Computed values

formula	symmetry	system	functional	energy of adsorption of H₂O from the D4-corrected HSE06 hybrid functional [eV]
Na4CuSc2In3ZrS12	C2/m	(001) surface, slab: large	the study of adsorption in HSE06+D4 (starting from r2SCAN+rVV10's structures)	-0.64